First-principles data

1. tetragonal Ga₄GeS₄ [I4̄, No. 82]: r2SCAN density 3.98 g/cm³, energy above competing phases 29 meV/atom, cohesive energy 3.67 eV/atom
2. Sc3Al2N4 [P3m1]: r2SCAN density 3.80 g/cm³, energy above competing phases 153 meV/atom, cohesive energy 5.95 eV/atom, states at Fermi level 0.16 per eV per atom
3. hexagonal Ac₂AsTe [P6₃/mmc, No. 194]: PBEsol density 7.93 g/cm³, states at Fermi level 0.52 per eV per atom
4. tetragonal CaRu₂P₂ [I4/mmm, No. 139]: r²SCAN+rVV10 density 6.35 g/cm³, cohesive energy 5.56 eV/atom, states at Fermi level 0.25 per eV per atom
5. monoclinic ordered Sr₀.₅Ca₀.₅Sb₂ [Pm, No. 6]: r2SCAN density 5.48 g/cm³, cohesive energy 3.10 eV/atom, states at Fermi level 0.038 per eV per atom
6. Zr2AsTe2 [R-3m]: r²SCAN+D4 density 6.42 g/cm³, energy above competing phases -16 meV/atom, states at Fermi level 0.34 per eV per atom
7. monoclinic Li₂CuO₂ [C2/m, No. 12]: r2SCAN density 3.96 g/cm³, cohesive energy 4.06 eV/atom; vs experimental value: Li2CuO2 (Immm): density 3.68 g/cm³ (single crystal, X-ray diffraction)
8. ThMnCoGa2 [Imm2]: r2SCAN density 8.87 g/cm³, cohesive energy 4.29 eV/atom, states at Fermi level 0.69 per eV per atom